We ran r2SCAN+rVV10 on amorphous Ge13Ga7Te80 (remark: a learned potential made the glass; this method failed its lab check; its conductivities tend to be low) and found that its Allen-Feldman thermal conductivity at 300 K is 0.124 W/(m K) and its thermal diffusivity at 300 K is 0.108 mm²/s.